Computed values

Within r2SCAN, barium hexagallate (BaGa$_{12}$O$_{19}$) (P6$_{3}$mc) is found to have an effective mass of electrons in the (001) plane of 0.28 m0 and an electron effective mass m$_{e}$* along the c direction of 0.29 m0.
InPbI$_{2}$Cl (Cmcm) was studied in r2SCAN+rVV10, where its electron effective mass m$_{e}$* along the c direction equals 0.40 m0, its electron effective mass along b equals 0.48 m0 and its electron effective mass along a equals 0.52 m0.
Within r2SCAN+rVV10, C$_{12}$H$_{16}$CaK$_{2}$N$_{12}$O$_{16}$ (C2/m) is found to have a conduction-band effective mass at 22° from the normal to the (001) plane of 1.4 m0, a conduction-band effective mass at 8° from [10$\bar{1}$] of 11 m0 and an electron effective mass along b of 30 m0.
Hg$_{5}$At$_{2}$ (C2/m) was studied in r2SCAN+rVV10, where its electron effective mass along a direction 19° from [100] equals 0.099 m0, its electron effective mass along b equals 0.15 m0 and its conduction-band effective mass at 19° from the normal to the (001) plane equals 0.25 m0.
Within r2SCAN+U+rVV10, CrCd$_{2}$Rb$_{3}$Cl$_{9}$ (C2/m) is found to have an electron effective mass along b of 0.64 m0, a conduction-band effective mass at 2° from the normal to the (001) plane of 0.77 m0 and an electron effective mass along a direction 2° from [100] of 1.5 m0.
Within r2SCAN, Sr3Ce2ThN6 (C2/m) is found to have a conduction-band effective mass at 6° from the normal to the (001) plane of 5.8 m0, an electron effective mass along a direction 6° from [100] of 14 m0 and an electron effective mass along b of 25 m0.
Within r2SCAN+U, potassium ferrate(V) (K$_{3}$FeO$_{4}$) (Pnma) is found to have an electron effective mass along b of 7.1 m0 and an electron effective mass m$_{e}$* along the c direction of 46 m0.
LaBr$_{2}$F (R3m) was studied in r2SCAN+rVV10, where its effective mass of electrons in the (001) plane equals 44 m0 and its electron effective mass m$_{e}$* along the c direction equals 40 m0.
Within r2SCAN+rVV10, CaK$_{3}$Cs$_{3}$Br$_{8}$ (R$\bar{3}$m) is found to have an effective mass of electrons in the (001) plane of 0.43 m0 and an electron effective mass m$_{e}$* along the c direction of 0.44 m0.
Within r2SCAN+rVV10, MoAt3 (P63/mcm) is found to have an effective mass of electrons in the (001) plane of 1.8 m0 and an electron effective mass m$_{e}$* along the c direction of 0.56 m0.
Within r2SCAN+rVV10, ZrPm$_{3}$K$_{3}$S$_{8}$ (R$\bar{3}$m) is found to have an effective mass of electrons in the (001) plane of 0.53 m0 and an electron effective mass m$_{e}$* along the c direction of 1.8 m0.
Within r2SCAN, LiAgCu2O2 (Ibam) is found to have an electron effective mass m$_{e}$* along the c direction of 0.87 m0, an electron effective mass along a of 1.1 m0 and an electron effective mass along b of 1.4 m0.